Within DFT (r2SCAN), Pd2Si [P63/mmc] is found to have a volume of the unit cell (Z = 2) of 84.92 Å³.